Calculated properties

r2SCAN+rVV10 predicts that Y2Sc2ZrP3 (space group C2/m) (remark: the magnetic order is undecided) has a magnetic moment of 0.00 μB/atom.
PET-OMAD-S (machine-learned potential) predicts that orthorhombic Ta-Cr-Os-Ru compound Ta<sub>6</sub>CrOsRu<sub>4</sub> (space group Immm) has a volume of 15.3 Å³/atom.
r²SCAN predicts that the (0 1 0) facet of arsenopyrite-type RuSbS (top layer SbS, then Ru) has a surface energy of 1.12 J/m2.
r²SCAN gives orthorhombic Co-Zn compound Co<sub>3</sub>Zn<sub>10</sub> (space group Fmm2) a mean Bader basin volume (Co) of 12.1 Å³ and a mean Bader basin volume (Zn) of 13.5 Å³.